Simulation summary

Ga8Mn4Ca (I4/mmm, #139)
functional: DFT-r2SCAN
bulk modulus K: 69 GPa

RbPSe3 (P3_121, #152)
functional: r2SCAN+rVV10
bulk modulus K: 18 GPa

SrAlRuO6 (P312)
functional: DFT-r2SCAN
bulk modulus K: 101 GPa

Ag3AuIn3O8 (P-1)
functional: DFT-r2SCAN
bulk modulus K: 96 GPa

SnGa3Rh4Sr2 (P-4m2, #115)
functional: DFT-r2SCAN
bulk modulus K: 102 GPa

Mn7Ti5 (P-3m1, #164)
functional: DFT-r2SCAN
bulk modulus K: 63 GPa

SrCa2Sb2 (P-3m1)
functional: PET-OMat-S+D3(BJ) (machine-learned potential)
bulk modulus K: 32 GPa

LaTiP2O8 (C2, #5)
functional: r2SCAN+U
bulk modulus K: 87 GPa